First-principles data

| compound | symmetry | system | theory | remark | result |
|---|---|---|---|---|---|
| lithium magnesium osmium hydride (LiMg4Os2H13) | No. 194 | V_Mg center, site 4e at 0 0 0.15 | r2SCAN with HSE06 band edges | further charges may be stable | (2+/0) defect level above the top of the valence band 1.60 eV; (2+/0) defect level below the bottom of the conduction band 2.99 eV; (0/2-) defect level above the top of the valence band 2.65 eV; (0/2-) defect level below the bottom of the conduction band 1.94 eV |
| Y2Si2O7 | P21/m | Si vacancy, site 2e at 0.15 0.25 0.57 | r2SCAN with HSE06 band edges | - | (+/0) defect level above the top of the valence band 2.35 eV; donor ionization energy (+/0) 4.73 eV; (0/2-) defect level above the top of the valence band 3.03 eV; (0/2-) defect level below the bottom of the conduction band 4.04 eV; (2-/4-) defect level above the top of the valence band 3.82 eV; (2-/4-) defect level below the bottom of the conduction band 3.25 eV |